| Crystal | Space group | System | Functional | Remark | Result |
|---|---|---|---|---|---|
| CsZn4PAs2 | P4/mmm | - | LDA | - | average DOS within approximately ±0.4 eV of the Fermi level 0.092 states/eV per atom |
| CmPd3 | Pm-3m | uniaxial strain ∥ [110]: -1.5% | rVV10 | - | average DOS within approximately ±0.4 eV of the Fermi level 0.533 states/eV per atom; largest on-site spin moment 6.607 μB |
| La3Bi6SbAs2 | C2/m | -0.5% biaxial strain parallel to (010) | HSE06 | - | average DOS within approximately ±0.4 eV of the Fermi level 0.469 states/eV per atom; E(ε) − E(0) 0.547 meV/atom; ⟨σ∥⟩ (tension positive) -0.607 GPa |
| V2Sn3S6Se4 | P3m1 | uniaxial strain ∥ [11-20]: +3% | r2SCAN+D3(BJ) | doubtful: the cells may differ in a second way, such as a distortion that only some of them made, so their differences needn't come from the stated change | average DOS within approximately ±0.4 eV of the Fermi level 0.263 states/eV per atom |
| CaCuO2 | P4/mmm | P_O defect, site fraction 1/16 | PBEsol | - | average DOS within approximately ±0.4 eV of the Fermi level 0.289 states/eV per atom |
| TaPd3 | Fmmm | - | r2SCAN | - | average DOS within approximately ±0.4 eV of the Fermi level 0.366 states/eV per atom |
| copper metastannate | Pmma | - | PBEsol+SOC | - | average DOS within approximately ±0.4 eV of the Fermi level 0.435 states/eV per atom; largest on-site spin moment 0.576 μB; maximum absolute local orbital moment 0.064 μB |
| copper(II) aluminate | I4_1/amd | Zn_Cu defect, site fraction 1/4 | rev-vdW-DF2 | - | average DOS within approximately ±0.4 eV of the Fermi level 0.388 states/eV per atom; degree of spin polarisation around EF -71.18 %; total magnetization of the cell 3 μB; largest on-site spin moment 0.630 μB |